Computed values

Within r²SCAN, La₃Au₂In (P4/mmm, no. 123) is found to have an unscreened Drude plasma energy of 4.06 eV, a lowest of the three principal unscreened plasma energies of 4.00 eV, a lowest volume plasmon energy E_p of 11.57 eV, a −ε_1/ε_2 at 633 nm of 0.33, an absorptance averaged over the solar spectrum in the opaque limit of 38 % and a VLT (10 nm film) of 28 %.

Within r²SCAN, Dy₅Ge₃C (P6₃/mcm, no. 193) is found to have an unscreened Drude plasma energy of 1.91 eV, a lowest of the three principal unscreened plasma energies of 1.11 eV, a lowest volume plasmon energy E_p of 15.40 eV, an absorptance averaged over the solar spectrum in the opaque limit of 53 %, a VLT (10 nm film) of 29 % and a width of the photon-energy range with hyperbolic dispersion of 0.00 eV.

YZr2 (Cmcm) was studied in r²SCAN, where its unscreened Drude plasma energy equals 2.60 eV, its lowest of the three principal unscreened plasma energies equals 1.56 eV, its lowest volume plasmon energy E_p equals 14.78 eV, its −ε_1/ε_2 at 633 nm equals 0.17, its absorptance averaged over the solar spectrum in the opaque limit equals 39 % and its VLT (10 nm film) equals 20 %.

Within r²SCAN, BaCu₂Al₅ (Immm, no. 71) is found to have an unscreened Drude plasma energy of 4.71 eV, a lowest of the three principal unscreened plasma energies of 4.04 eV, a lowest volume plasmon energy E_p of 12.62 eV, an absorptance averaged over the solar spectrum in the opaque limit of 40 %, a VLT (10 nm film) of 13 % and a width of the photon-energy range with hyperbolic dispersion of 0.16 eV.